Computed values

Within DFT (r2SCAN), ZrNi2Ge2 (space group #129) is found to have a mean interband ε2 from 800 to 2500 nm of 29.
Within r²SCAN with HSE06's shift, amorphous Al52La36Zr12 oxide (remark: a learned potential made the glass) is found to have a theoretical Tauc gap of 5.70 eV and a refractive index at 633 nm of 1.886.
Within r²SCAN+rVV10, C8H18Cl3O5Pr (space group P-1) is found to have a mean Bader charge (Pr) of 2.27 e, a mean Bader charge (H) of 0.12 e, a mean Bader charge (C) of 0.46 e, a mean Bader charge (O) of -1.17 e and a mean Bader charge (Cl) of -0.75 e.
Within hybrid DFT (HSE06), Sm replacing Ca in Ca2BiF (space group #14) (Wyckoff 4e, x = 0.36, y = 0.51, z = 0.22) (remark: 4f levels left out) is found to have a transition level above valence band (+1/0) of 1.54 eV and a transition level below conduction band (+1/0) of 0.02 eV.
Within hybrid DFT (HSE06), Na2Ag2TiS4 (space group #21) is found to have a mean electron mass of 0.63 m_e.
BaCaZr2O6 (space group #65) was studied in DFT (r2SCAN), where its nearest neighbours (Zr–O) equals 2.07 Å, its nearest neighbours (Ca–O) equals 2.62 Å and its nearest neighbours (Ba–O) equals 2.69 Å.
Ba3InGe (space group #12) was studied in DFT (r2SCAN), where its electrons per atom (filled shells, Ge 4s) equals 1.7, its band centre from the valence band top (filled shells, Ge 4s) equals -7.51 eV, its electrons per atom (filled shells, Ge 4p) equals 3.9 and its band centre from the valence band top (filled shells, Ge 4p) equals -1.36 eV.
Within DFT (r2SCAN), CuCrO4 (space group #15) is found to have an elastic constant (C11) of 75.9 GPa, an elastic constant (C12) of 15.5 GPa, an elastic constant (C13) of -4.5 GPa, an elastic constant (C22) of 12.4 GPa, an elastic constant (C23) of 10.0 GPa and an elastic constant (C33) of 63.2 GPa.
Within DFT (r2SCAN), Y3ZnAl3Sn2 (space group P-62m) is found to have a field gradient Vzz (Y) of 2.08 ×10²¹ V/m², a field gradient's asymmetry (Y) of 0.32, a field gradient Vzz (Zn) of -1.41 ×10²¹ V/m², a field gradient's asymmetry (Zn) of 0.00, a quadrupole coupling size (Zn) of 4.17 MHz and a highest NQR line (Zn) of 1.25 MHz.
Within r²SCAN, against HSE06's band edges, Ga replacing Pb in Pb2MgO5 (space group #63) is found to have a defect's donor level, below the conduction-band bottom of 0.42 eV, a defect's acceptor level, above the valence-band top of 1.10 eV and a defect's deepest level, from the nearer band edge of 0.42 eV.
LiEuMo2O8 (space group #13) was studied in DFT (r2SCAN), where its mean Bader basin volume (Li) equals 3.4 Å³, its mean Bader basin volume (Eu) equals 15.0 Å³, its mean Bader basin volume (Mo) equals 9.0 Å³ and its mean Bader basin volume (O) equals 14.1 Å³.
CdHg4Se4Te (space group #119) was studied in DFT-PBEsol, where its lowest optical phonon at the zone centre (negative if imaginary) equals 16.07 cm⁻¹.